Calculated properties

When Sc3ZrCo (C2/m, no. 12) is calculated with r2SCAN meta-GGA, the volume of the unit cell is 438.8 Å³ and the number of formula units Z is 4. When BaPtNi (Imma, no. 74) is calculated with vdW-DF2, the volume of the unit cell is 270.4 Å³ and the number of atoms in the cell is 12. When InAl2PAs2 (I-4m2, no. 119) is calculated with PET-OMat-S (machine-learned potential), the volume of the unit cell (12 atoms) is 292.4 Å³. We ran r2SCAN meta-GGA on Cs6BiSbSe6 (R3m, no. 160) and found that its volume of the unit cell (hexagonal axes) is 1767 Å³ and its number of atoms in the cell is 42. We ran r2SCAN meta-GGA on FrGaF4 (I41/a, no. 88) and found that its volume of the unit cell is 516.7 Å³ and its number of formula units Z is 4. We ran r2SCAN meta-GGA on W3Fe3C (Fd-3m, no. 227) and found that its volume of the unit cell (112 atoms) is 1391 Å³ and its volume per atom is 12.42 Å³. We ran r2SCAN meta-GGA on Ti2OF4 (Immm, no. 71) and found that its volume of the unit cell is 165.3 Å³ and its number of atoms in the cell is 14. When CsTaBr6 (C2/m) is calculated with PET-OMat-S (machine-learned potential), the volume of the unit cell is 691.1 Å³ and the number of atoms in the cell is 16. We ran r2SCAN meta-GGA on Ni5Zn4Si2 (Immm, no. 71) and found that its volume of the unit cell is 264.0 Å³ and its number of atoms in the cell is 22. We ran r2SCAN meta-GGA on HfFeH6 (F-43m, no. 216) and found that its volume of the unit cell is 232.6 Å³ and its number of atoms in the cell is 32. When Sr4Zn4Bi3AsF4 (I4mm, no. 107) is calculated with SevenNet-0 (machine-learned potential), the volume of the unit cell is 736.2 Å³ and the number of atoms in the cell is 32. When Bi2CuMnO6 (P21/c) is calculated with r2SCAN meta-GGA, the volume of the unit cell is 236.0 Å³ and the number of formula units Z is 2. We ran PET-OMAD-S (machine-learned potential) on In3GaAs4 (Cm) and found that its volume of the unit cell is 429.2 Å³, its number of formula units Z is 2 and its volume per atom is 26.83 Å³. When lanthanum tantalate (C2/m, no. 12) is calculated with r2SCAN meta-GGA, the volume of the unit cell is 400.9 Å³ and the number of formula units Z is 4. We ran r2SCAN meta-GGA on RbInH2 (Cmcm, no. 63) and found that its volume of the unit cell is 380.6 Å³ and its number of atoms in the cell is 16. We ran r2SCAN meta-GGA on BaCd2O3 (Immm) and found that its volume of the unit cell is 192.5 Å³, its number of formula units Z is 2 and its volume per atom is 16.04 Å³. When B4NP2As (Pm) is calculated with GAM, the volume of the unit cell is 84.61 Å³ and the number of atoms in the cell is 8. We ran r2SCAN meta-GGA on BaCu2P2 (I4/mmm, no. 139) and found that its volume of the unit cell is 192.4 Å³ and its number of atoms in the cell is 10. When RbCaBr3 (Pnma) is calculated with r2SCAN meta-GGA, the volume of the unit cell (20 atoms) is 702.8 Å³ and the volume per atom is 35.14 Å³. When Ta5V4Co (P4/mmm, no. 123) is calculated with DFT (PBEsol), the volume of the unit cell (Z = 1) is 150.0 Å³. We ran r2SCAN meta-GGA on BiMgF7 (Imma, no. 74) and found that its volume of the unit cell (Z = 4) is 585.0 Å³. When CrRh8 (I4/mmm, no. 139) is calculated with r2SCAN+rVV10, the volume of the unit cell (18 atoms) is 240.0 Å³ and the volume per atom is 13.33 Å³. When HfNbN2 (P-6m2, no. 187) is calculated with rSCAN, the volume of the unit cell is 44.60 Å³ and the number of atoms in the cell is 4. We ran r2SCAN meta-GGA on La2MnO2Se2 (P-4m2, no. 115) and found that its volume of the unit cell (7 atoms) is 149.4 Å³.